Computed values

Cu2SnSb in P-6m2 by AM05 -> average DOS within approximately ±0.2 eV of the Fermi level 0.381 states/eV per atom
Ir5ZnAl4 in P4/mmm, (110) surface, 8.4 Å film by HSE06 hybrid DFT -> average DOS within approximately ±0.2 eV of the Fermi level 0.421 states/eV per atom
MgCdPt2In2 in P-4m2 by rMS-RPBEl -> average DOS within approximately ±0.2 eV of the Fermi level 0.410 states/eV per atom
Zr3N2 in R-3m, at 4.5 GPa by AM05 (remark: doubtful: the average over energy may be far from the value at the Fermi level itself, and can even change the other way) -> average DOS within approximately ±0.2 eV of the Fermi level 0.540 states/eV per atom
Ti2WSi6 in C222 by TPSS -> average DOS within approximately ±0.2 eV of the Fermi level 0.278 states/eV per atom
Sr2AgPd3Al4 in P-4m2 by HSE06 hybrid DFT -> average DOS within approximately ±0.2 eV of the Fermi level 0.396 states/eV per atom
Ca2Cu2Sn in Cmmm, on the lattice of Y2Cu2Sn by GGA-PBEsol -> average DOS within approximately ±0.2 eV of the Fermi level 0.523 states/eV per atom, orientationally averaged unscreened plasma frequency 5.088 eV, ρ_0λ averaged over transport directions 12.99 10⁻¹⁶ Ω m²
Sc3Pd2Ag in P4/mmm by r2SCAN meta-GGA -> average DOS within approximately ±0.2 eV of the Fermi level 0.663 states/eV per atom
Zr2ZnGa3 in R-3m by HSE12s+SOC -> average DOS within approximately ±0.2 eV of the Fermi level 0.423 states/eV per atom
GeSi7C2 in Imm2, +0.75% shear strain between [010] and [001] by HSE06 hybrid DFT -> average DOS within approximately ±0.2 eV of the Fermi level 0.043 states/eV per atom, strain energy per atom 0.307 meV atom⁻¹, shear stress 0.836 GPa
Zr4AlAsN2 in P-6m2, on the lattice of Ti4AlAsN2 by GGA-PBEsol -> average DOS within approximately ±0.2 eV of the Fermi level 0.310 states/eV per atom
Ba2Zn4Bi3P in C222, -1.5% biaxial strain in the (001) plane by HSE06 hybrid DFT (remark: doubtful) -> average DOS within approximately ±0.2 eV of the Fermi level 0.213 states/eV per atom, strain energy per atom 4.170 meV atom⁻¹